Computed values

Task: estimate the r2SCAN result for the titanium cobalt iridium germanide TiCoIrGe (I-4m2).
Answer: N(EF) 0.15 per eV per atom

Task: estimate the r2SCAN result for the yttrium tantalum cobalt boride YTaCo4B4 (P4/mmm).
Answer: N(EF) 0.51 per eV per atom

Q: What does r2SCAN give for the titanium iron phosphide Ti3Fe5P4 (Pm)?
A: The N(EF) is 0.42 per eV per atom.

Task: estimate the r2SCAN result for intermetallic NiRh4Ga3 (Pmmm).
Answer: N(EF) 0.32 per eV per atom

Q: What does r2SCAN give for intermetallic TaRuRh2 (P4/mmm)?
A: The N(EF) is 0.75 per eV per atom.

Task: estimate the r2SCAN result for intermetallic RhInSn (I4/mmm).
Answer: N(EF) 0.53 per eV per atom

Q: What does r2SCAN give for the barium magnesium tantalum oxide Ba2MgTaO6 (Fm-3m)?
A: The N(EF) is 0.48 per eV per atom.

Task: estimate the r2SCAN result for the strontium manganese germanide SrMn2Ge2 (I4/mmm).
Answer: N(EF) 0.18 per eV per atom